Computed values

[r2SCAN] Pd12Bi3Te in P4/mmm: electronic density of states N(EF) with SO coupling = 0.71 per eV per atom
[r2SCAN+U+rVV10] RbYFeBr6 in C2: minimum Fe–Br interatomic distance = 2.64 Å, minimum Y–Br interatomic distance = 2.78 Å, minimum Rb–Br interatomic distance = 3.36 Å
[r2SCAN] Ti3InO in Pm-3m (remark: metallic, and in good metals electrons carry most of the heat): B/G = 1.67, vl = 6.37 km/s, transverse elastic wave velocity vt = 3.68 km/s, mean sound velocity vm = 4.08 km/s, Debye temperature θD = 494 K, κph,min = 1.3 W/m·K
[r2SCAN] ScCo2Al in Pmma: Vzz(Sc) = 2.81 ×10²¹ V/m², ηQ(Sc) = 0.11, magnitude of CQ(Sc) = 15.0 MHz, maximum scandium nuclear quadrupole resonance (NQR) frequency = 3.20 MHz, Vzz(Al) = 1.67 ×10²¹ V/m², ηQ(Al) = 0.03
[r2SCAN] Mo2O3 in R-3c, (10-17) surface: surface energy per unit area = 2.44 J/m²
[r2SCAN with HSE06 band edges] y-yttrium disilicate, substitutional C impurity at the O site, crystallographic site 2e at (0.99, 0.25, 0.34), synthesis conditions most favoring the defect (remark: further charges may be stable): formation energy (charge +4, Fermi level at VBM) = -6.42 eV, formation energy (charge +3, Fermi level at VBM) = -3.52 eV, formation energy (charge +2, Fermi level at VBM) = -1.10 eV, formation energy (charge +1, Fermi level at VBM) = 2.12 eV, formation energy (charge 0, Fermi level at VBM) = 4.43 eV, formation energy (charge -1, Fermi level at VBM) = 7.92 eV
[r2SCAN+rVV10] film of hexagonal SrIn2P2(0001) on tetragonal Cu2CdSiTe4(110): work of separation = 1.00 J/m², smallest cross-interface atomic separation = 2.61 Å, potential step due to the interface dipole = -0.62 eV
[r2SCAN with HSE06 band edges] defect chalcopyrite HgAl2Se4 in I-4, substitutional Mg impurity at the Al site, on the 2c site with fractional coordinates (0, 0.5, 0.25): number of unpaired spins in charge state +3 = 0.00, number of unpaired spins in charge state 0 = 1, number of unpaired spins in charge state -1 = 0.00
[r2SCAN] Ca3(BO3)P in P63/mmc: bulk modulus B0 = 72 GPa
[r2SCAN+rVV10] RhIrBi6 in P-1: Rh-4d N(EF) per eV per Rh atom = 0.57, Ir-5d N(EF) per eV per Ir atom = 0.50, Bi-6s N(EF) per eV per Bi atom = 0.042, Bi-6p N(EF) per eV per Bi atom = 0.38
[BEEF-vdW] BaAl2Te4 in P4/nbm, (100) surface, 16.9 Å film (remark: doubtful: it includes the strain energy of another functional's geometry): surface energy per unit area = 0.23 J/m²
[r2SCAN] KCr3S5 in C2/m: elastic shear modulus = 37.7 GPa, E-modulus = 93.0 GPa, ν = 0.23, density = 3.42 g/cm3, inverse volume compressibility = 55.3 GPa, universal anisotropy = 0.50